First-principles data

formula, space group, method, E_hull [meV per atom], cohesive energy per atom [eV per atom], ρ_calc [g/cm3]
BaAlH5, "Pna21, No. 33", r2SCAN, 0.0, 2.91, 3.43